r2SCAN run on TiPt5P (space group P4/mmm) finished: DOS near EF (about ±0.2 eV) = 0.570 states/eV per atom